Simulation summary

Crystal	Symmetry	Theory	Volume of the conventional unit cell (12 atoms) [Å³]	Volume per atom [Å³]
SmKSe4	P4/nbm	GGA-PBE	339.6	28.30